Calculated properties

Compound  Space group  Method  Cell volume V [Å³]  Number of atoms in the cell  Volume per atom [Å³]
MgLi2SnSe4  I-4  PET-OMAD-S (machine-learned potential)  406.1  16  25.38